Computed values

r2SCAN run on Sr6PdPt2 (P-31m) finished: CIELAB lightness = 77, a* = 1, b* coordinate in CIELAB colour space = 22, CIE 1976 a,b chroma = 22
LDA run on Hf4CB3 (Pm-3m) finished: atomic volume = 13.0 Å3/atom
r2SCAN with HSE06 band edges run on PbTiO3 (C2/c), Ni on Ti's site, site 4e at 0 0.7 0.25 (remark: further charges may be stable) finished: transition level ε(0/2+) measured from the VBM = 0.59 eV, transition level ε(0/2+) measured down from the CBM = 3.26 eV
HSE06 run on Ga2La2Te3Se (Pm) finished: formation energy from the elements = -1.36 eV/atom
r2SCAN run on V3Ti (P4/nmm) finished: Ti 3d orbital occupancy per atom = 3.0, centroid of the occupied Ti 3d PDOS (EF = 0) = -1.26 eV, V 3d orbital occupancy per atom = 4.0, centroid of the occupied V 3d PDOS (EF = 0) = -1.60 eV
r2SCAN run on Ga3NbTi4 (I4/mmm) finished: shear modulus μ = 59.1 GPa, modulus of elasticity = 154 GPa, ν = 0.31, mass density = 6.42 g/cm^3, B = 133 GPa, A^U = 2.8
r2SCAN run on RhSrLiH6 (F-43m) finished: average Bader charge of Li = 0.92 e, average Bader charge of Sr = 1.53 e, average Bader charge of Rh = -0.01 e, average Bader charge of H = -0.41 e
r2SCAN run on Ga4Ni4Ba3 (I-43m) finished: EFG tensor eigenvalue Vzz for Ba = -20.1 ×10²¹ V/m², EFG asymmetry parameter η at the Ba site = 0.00, Ba quadrupolar coupling magnitude = 115 MHz, highest NQR transition frequency for Ba = 57.5 MHz, EFG tensor eigenvalue Vzz for Ni = -0.99 ×10²¹ V/m², EFG asymmetry parameter η at the Ni site = 0.00
r2SCAN+rVV10 run on InGeSe3 (P-31m), (0001) slab, terminated by 3 Se, with Ge beneath, from the bulk band edges finished: surface electron affinity χ = 4.98 eV
r2SCAN run on Ba2GdB2O6Cl (P2_1/m), at T = 300 K finished: median mean free path of heat carriers = 13 nm, median group velocity of heat-carrying phonons = 2.1 km s⁻¹, median τ of heat-carrying phonons = 5.1 ps
r2SCAN+U run on TiCr2O4 (I4_1/amd), at T = 300 K finished: frequency ω at which the normalized cumulative κL of 100 nm grains reaches 50% = 106 cm-1, frequency ω at which the normalized cumulative κL of 100 nm grains reaches 90% = 312 cm-1
r2SCAN+rVV10 run on C18H26 (P-1) finished: electron effective mass at 14° from the normal to the ab plane = 0.92 m_e, CB effective mass me* at 14° from the a* direction = 3.5 m_e, electron effective mass at 17° from the b axis = 7.6 m_e
r2SCAN run on Pt9Pd2Mn (P4/mmm) finished: Mn 3d orbital occupancy per atom = 5.5, centroid of the occupied Mn 3d PDOS (EF = 0) = -2.82 eV, Pd 4d orbital occupancy per atom = 9.3, centroid of the occupied Pd 4d PDOS (EF = 0) = -2.77 eV, Pt 5d orbital occupancy per atom = 8.9, centroid of the occupied Pt 5d PDOS (EF = 0) = -3.35 eV
HISS run on V3WSi3Ge (Pm) finished: electronic DOS in a window of about ±0.2 eV centered on the Fermi energy = 0.426 states/eV per atom
r2SCAN+rVV10 run on PdTaTe2 (P2_1/c) finished: ρλ figure of merit along the worst transport axis = 103 ×10⁻¹⁶ Ω m²
r2SCAN+rVV10 run on Ta2C(0001) on top of B6P(01-12) finished: minimum atom–atom distance between film and substrate = 2.34 Å, interfacial dipole energy = 0.56 eV
HSE06 run on CdHg4SeTe4 (Imm2), (100) surface, 9.1 Å film finished: surface electron affinity χ = 4.23 eV
r2SCAN run on LiZnPO4 (Pna21) (remark: without LO-TO splitting) finished: highest-frequency Γ mode without LO–TO splitting = 1147 cm-1
HSE06 run on Sn9C (R3m) finished: electronic DOS in a window of about ±0.2 eV centered on the Fermi energy = 0.140 states/eV per atom
r2SCAN run on Pd7Pt (Cmmm) finished: a-axis lattice constant = 5.522 Å, b = 11.06 Å, unit-cell parameter c = 3.930 Å, mass density = 13.00 g/cm^3, average nearest-neighbour interatomic distance = 2.756 Å, minimum first-shell coordination distance d_min of Pd = 2.750 Å
WC run on Ge2SnSiO8 (P-1) finished: average electron effective mass = 0.25 m_e
r2SCAN+rVV10 run on Ga6Cs2Ge3Te14 (P-3m1) finished: EFG tensor eigenvalue Vzz for Cs = 3.34 ×10²¹ V/m², EFG asymmetry parameter η at the Cs site = 0.00, Cs quadrupolar coupling magnitude = 0.277 MHz, highest NQR transition frequency for Cs = 0.059 MHz, EFG tensor eigenvalue Vzz for Ga = 2.85 ×10²¹ V/m², EFG asymmetry parameter η at the Ga site = 0.15
r2SCAN with HSE06 band edges run on Ga2Na2GeO6 (C2/m), H at an interstitial site (H_i), under the most favorable growth conditions for the defect (remark: further charges may be stable) finished: defect formation energy at the valence band maximum (q = +1) = -2.07 eV, defect formation energy at the valence band maximum (q = -1) = 7.72 eV
r2SCAN run on Ni9CoZr2 (P4/mmm) finished: μ_Co = 2.21 μB
r2SCAN run on Rb4CaCl6 (R-3c) finished: r2SCAN gap without SOC = 5.80 eV
HSE06 run on Tl3SbS3 (R3m), F substituting for S (FS) finished: transition level ε(−/+) measured from the VBM = 1.62 eV, transition level ε(−/+) measured down from the CBM = 0.32 eV
r2SCAN run on ordered Mg0.7Zn0.3 (C2/m) finished: interband part of Im ε(ω) at a photon energy of 0.5 eV = 137, interband part of Im ε(ω) at a photon energy of 0.75 eV = 93, interband part of Im ε(ω) at a photon energy of 1 eV = 55, interband part of Im ε(ω) at a photon energy of 1.25 eV = 39, interband part of Im ε(ω) at a photon energy of 1.5 eV = 34, interband part of Im ε(ω) at a photon energy of 2 eV = 16
r2SCAN run on V3Sn (Cmcm) finished: 11 component of the elastic stiffness tensor in Voigt notation = 203 GPa, 12 component of the elastic stiffness tensor in Voigt notation = 94.5 GPa, 13 component of the elastic stiffness tensor in Voigt notation = 104 GPa, 22 component of the elastic stiffness tensor in Voigt notation = 170 GPa, 23 component of the elastic stiffness tensor in Voigt notation = 29.9 GPa, 33 component of the elastic stiffness tensor in Voigt notation = 249 GPa
r2SCAN run on CrZrSe3 (R-3) (remark: metallic, and in good metals electrons carry most of the heat) finished: ratio of bulk modulus to shear modulus = 1.88, longitudinal wave speed cL = 4.69 km s⁻¹, sound velocity vT (shear mode) = 2.62 km s⁻¹, Debye-averaged speed of sound = 2.91 km s⁻¹, Debye temperature θD = 307 K, κ_min = 0.69 W/(m K)
r2SCAN run on m-HfO2, S substituting for O paired with S substituting for O (SO–SO) (remark: S_O–S_O(+6) may not be converged; the host may rearrange around S_O–S_O(+6); a level of S_O–S_O may be missing) finished: Eb (positive means attraction) for S_O^{2+} + S_O^{4+} -> (S_O-S_O)^{6+} = -0.01 eV
HSE06 run on AuNb2Ti5 (I4/mmm), W substituting for Ti (WTi) (next to 8 Ti), 1 of 20 replaced finished: electronic DOS in a window of about ±0.4 eV centered on the Fermi energy = 0.934 states/eV per atom
r2SCAN run on MgNi6Sb (Pmm2) finished: formation energy from the elements = -0.07 eV/atom